Crystal  Symmetry  Method  Remark  ΔEf [eV per atom]  observed
Cs3PO4  No. 62  r²SCAN  -  -2.3  formation enthalpy -1909 kJ/mol (298 K)
Cs2PbSi  No. 112  HSE  -  -0.2  -
TiCoNi2  Amm2  r²SCAN  -  -0.3  -
Cs2RbZrCl6  R-3m  r²SCAN+rVV10  -  -2.2  -
Na2TiN2  No. 164  r²SCAN  -  -0.7  -
CoTiO3F  Cc  r²SCAN+U  -  -2.4  -
SbPO2Cl6  No. 14  r²SCAN+rVV10  -  -1.3  -
K2CaYbP2  No. 115  r²SCAN+rVV10  -  -1.0  -
CoV3O8  No. 45  r²SCAN+U  -  -2.2  -
Sc2Ti2MoIn  No. 123  GGA-PBEsol  -  -0.2  -
Cu3Si  No. 194  r²SCAN  -  -0.1  Cu3Si (phase not stated): formation enthalpy -13.6 kJ/mol
MgZrPdCd  F-43m  WC  -  -0.4  -
TaPtAl  No. 74  PET-OMat-S (machine-learned potential)  -  -0.6  -
CaLaRh2  No. 123  r²SCAN+SOC  doubtful: it includes the strain energy of another functional's geometry  -0.5  -
LaZn2GaGe  No. 44  r²SCAN  -  -0.5  -
scheelite-type YVO4  -  r²SCAN  -  -3.3  -